Simulation summary

formula, space group, case, method, remark, result
elpasolite-type Cs₂KAgF₆, -, -, DFT-r2SCAN, -, magnetic moment per atom 0.0 Bohr magnetons per atom
Sc₃Ni₄Si₄, Immm, -, DFT-r2SCAN, -, maximum phonon energy 52 meV
SrPb2O2Br2, C2/m, -, r2SCAN+rVV10 shifted to the HSE06 gap, -, n(0) 2.08; electronic part of the relative permittivity (εel) 4.33; n(589 nm) 2.16; static electronic birefringence 0.088; optical birefringence at 589 nm 0.092; Abbe number Vd 19
SnGeTe2, Cm, -, "HSE06, on the structure from r2SCAN+rVV10, of the electrons alone, at long wavelengths", -, HSE06 birefringence 0.441; index of refraction calculated with HSE06 5.828
AgGaSeS, Cc, holes, r2SCAN + spin-orbit coupling, -, Seebeck coefficient at 900 K and a carrier concentration of 1e+18 cm⁻³ 724 μV/K; Seebeck coefficient at 900 K and a carrier concentration of 1e+19 cm⁻³ 534 μV/K; Seebeck coefficient at 900 K and a carrier concentration of 1e+20 cm⁻³ 341 μV/K; Seebeck coefficient at 900 K and a carrier concentration of 1e+21 cm⁻³ 170 μV/K
C₇H₅AgN₄, P2₁/c, -, r2SCAN+rVV10, -, E_above_hull 290 meV/atom; cohesive energy of the solid 5.05 eV per atom; calculated density 2.44 g/cm^3
half-Heusler ScNiBi, F-43m, "(110) surface, 10.9 Å film", r2SCAN+SOC, -, theoretical Eg 0.0 eV
V₂Cu₃Pd₃, C222, -, DFT-r2SCAN, not the ground state; doubtful: the cell and its end members may not have kept one structure, ΔE_mix vs. I4/mmm VPd₃ and I4/mmm VCu₃ -74.54 meV/atom
2H-SnS2, P-3m1, -, r2SCAN+rVV10, -, sliding energy barrier 1.75 meV/Å^2; sliding barrier ΔE_slide (larger value if there are two inequivalent gaps) 1.75 meV/Å^2
CuCrSnS₄, P4₁22, -, DFT-r2SCAN, -, magnetic moment per atom 0.0 Bohr magnetons per atom
BaSrCaAs₂, Cmc2₁, -, rev-vdW-DF2, -, theoretical Eg 1.1 eV
CoNiAl₃, Imm2, (100) plane strained biaxially by -0.5%, DFT (LDA), -, DOS within ~0.2 eV of EF 0.615 states/eV per atom